First-principles data

r²SCAN and r²SCAN+rVV10 predicts that MoW₂Se₂S₄ in P-6m2, hexagonal (remark: signs depend on the cell's orientation) has a lattice-mediated part of the Pockels coefficient r22 of -0.01 pm/V. r²SCAN and r²SCAN+rVV10 gives Al₂MgTeSe₃ in P1, triclinic (remark: signs depend on the cell's orientation) a lattice-mediated part of the Pockels coefficient r41 of -0.14 pm/V, a lattice-mediated part of the Pockels coefficient r52 of -0.08 pm/V, a lattice-mediated part of the Pockels coefficient r63 of 0.15 pm/V, a lattice-mediated part of the Pockels coefficient r11 of -0.27 pm/V, a lattice-mediated part of the Pockels coefficient r53 of -0.17 pm/V and a lattice-mediated part of the Pockels coefficient r23 of -0.04 pm/V. DFT (r2SCAN) predicts that Al₅O₉B in Cmc2₁, orthorhombic (remark: signs depend on the cell's orientation) has a lattice-mediated part of the Pockels coefficient r23 of -0.32 pm/V, a lattice-mediated part of the Pockels coefficient r13 of 0.14 pm/V, a lattice-mediated part of the Pockels coefficient r51 of 0.13 pm/V, a lattice-mediated part of the Pockels coefficient r42 of -0.04 pm/V and a lattice-mediated part of the Pockels coefficient r33 of 0.02 pm/V. DFT (r2SCAN) gives GaBiO₃ in R3c, rhombohedral (remark: signs depend on the cell's orientation) a lattice-mediated part of the Pockels coefficient r51 of 8.61 pm/V, a lattice-mediated part of the Pockels coefficient r33 of 8.77 pm/V, a lattice-mediated part of the Pockels coefficient r13 of 8.09 pm/V and a lattice-mediated part of the Pockels coefficient r22 of 2.94 pm/V. DFT (r2SCAN) predicts that CuAg₂PS₄ in I-4, tetragonal (remark: signs depend on the cell's orientation) has a lattice-mediated part of the Pockels coefficient r63 of -0.84 pm/V, a lattice-mediated part of the Pockels coefficient r13 of -0.01 pm/V, a lattice-mediated part of the Pockels coefficient r41 of -0.08 pm/V and a lattice-mediated part of the Pockels coefficient r51 of 0.63 pm/V. r²SCAN and r²SCAN+rVV10 gives SrS2O6 in R3 (remark: signs depend on the cell's orientation) a lattice-mediated part of the Pockels coefficient r22 of -1.74 pm/V, a lattice-mediated part of the Pockels coefficient r33 of -0.14 pm/V, a lattice-mediated part of the Pockels coefficient r13 of 0.20 pm/V, a lattice-mediated part of the Pockels coefficient r51 of 0.09 pm/V, a lattice-mediated part of the Pockels coefficient r41 of 0.09 pm/V and a lattice-mediated part of the Pockels coefficient r11 of -0.01 pm/V. r²SCAN and r²SCAN+rVV10 gives Mo₃Se₂S₄ in P-6m2, hexagonal (remark: signs depend on the cell's orientation) a lattice-mediated part of the Pockels coefficient r22 of -0.03 pm/V. DFT (r2SCAN) gives Sc₂ZnGeO₆ in R3, rhombohedral (remark: signs depend on the cell's orientation) a lattice-mediated part of the Pockels coefficient r13 of -2.18 pm/V, a lattice-mediated part of the Pockels coefficient r51 of -0.75 pm/V, a lattice-mediated part of the Pockels coefficient r22 of -0.90 pm/V, a lattice-mediated part of the Pockels coefficient r11 of -0.60 pm/V, a lattice-mediated part of the Pockels coefficient r33 of -0.17 pm/V and a lattice-mediated part of the Pockels coefficient r41 of -0.09 pm/V.